First-principles data

When Cd2Hg2ZnSe5 in R3m is calculated with GGA-PBEsol, the volume of the conventional unit cell (hexagonal axes) is 816.6 Å³ and the number of formula units Z is 3.
We ran GGA-PBEsol on AgCuHgGeTe4 in I-4 and found that its volume of the conventional unit cell (16 atoms) is 473.1 Å³.
When Hf2NbC3 in Immm is calculated with r²SCAN, the volume of the conventional unit cell (12 atoms) is 144.2 Å³ and the volume per atom is 12.02 Å³.
When pyrochlore Ca2Ta2O7 is calculated with r²SCAN, the volume of the conventional unit cell is 1135 Å³ and the number of formula units Z is 8.
We ran r²SCAN on ZnHfSiO5 in C2/c and found that its volume of the conventional unit cell is 413.2 Å³, its number of formula units Z is 4 and its volume per atom is 12.91 Å³.
We ran r²SCAN on TiAuGa in P-6m2 and found that its volume of the conventional unit cell (Z = 2) is 98.23 Å³ and its volume per atom is 16.37 Å³.
When Pt4AuP in C2/c is calculated with r²SCAN, the volume of the conventional unit cell (Z = 4) is 388.3 Å³ and the volume per atom is 16.18 Å³.
When Ga4TeSe3 in P3m1 is calculated with r²SCAN+D3(BJ), the volume of the conventional unit cell is 415.3 Å³ and the number of formula units Z is 2.
We ran GGA-PBEsol on Cs2PdTe2 in Pbam and found that its volume of the conventional unit cell is 365.6 Å³ and its number of formula units Z is 2.
When NiGeTeO6 in P42nm is calculated with HSE06, the volume of the conventional unit cell is 183.6 Å³, the number of formula units Z is 2 and the volume per atom is 10.20 Å³.
When PtNi2Cu in P3m1 is calculated with EAM (force field), the volume of the conventional unit cell (4 atoms) is 47.58 Å³ and the volume per atom is 11.89 Å³.
When Sn3Pb5O12 in P1 is calculated with GGA-PBEsol, the volume of the conventional unit cell is 294.6 Å³, the number of atoms in the cell is 20 and the volume per atom is 14.73 Å³.
When In3AlAs4 in P-4m2 is calculated with PET-OMAD-S (machine-learned potential), the volume of the conventional unit cell is 214.4 Å³, the number of formula units Z is 1 and the volume per atom is 26.81 Å³.
We ran r²SCAN on Er2Ru3AuSn2 in P-4m2 and found that its volume of the conventional unit cell is 145.2 Å³, its number of atoms in the cell is 8 and its volume per atom is 18.15 Å³.
When Ni2MnSe3 in Pmmn is calculated with r²SCAN+rVV10, the volume of the conventional unit cell (12 atoms) is 239.9 Å³ and the volume per atom is 19.99 Å³.
We ran PET-OMAD-S (machine-learned potential) on LiAu2Al in Fm-3m and found that its volume of the conventional unit cell is 239.0 Å³ and its number of atoms in the cell is 16.
We ran PET-OMAD-S (machine-learned potential) on ordoñezite (ZnSb2O6) and found that its volume of the conventional unit cell (18 atoms) is 206.5 Å³.
When CrTe in I-4m2 is calculated with optB86b-vdW (remark: not the ground state), the volume of the conventional unit cell (4 atoms) is 103.4 Å³.
We ran HISS on CuIn3N2S2 in P-4m2 and found that its volume of the conventional unit cell is 142.9 Å³ and its number of atoms in the cell is 8.
When Ca2Pt3O8 in R-3m is calculated with GGA-PBE, the volume of the conventional unit cell (hexagonal axes) is 535.2 Å³ and the number of atoms in the cell is 39.
When Ba2FeNbO6 in P4/mmm is calculated with GGA-PBE (remark: not the ground state), the volume of the conventional unit cell is 138.2 Å³ and the number of formula units Z is 1.
When Ba2Pr7P6 in R-3m is calculated with r²SCAN+rVV10, the volume of the conventional unit cell (hexagonal axes, 45 atoms) is 1429 Å³.
When Mg2SeTe in P3m1 is calculated with r²SCAN+D3(BJ), the volume of the conventional unit cell is 117.4 Å³ and the number of formula units Z is 1.
We ran GGA-PBEsol on RhPtSb in Pnma and found that its volume of the conventional unit cell is 201.5 Å³, its number of formula units Z is 4 and its volume per atom is 16.79 Å³.